First-principles data

AlGeTe$_3$ (0001) in No. 162, top layer 3 Te, then Ge by r²SCAN+rVV10 => cleavage energy E$_{cl}$ 16.9 meV Å⁻², isotropic surface stress f (tensile positive) 0.0 N/m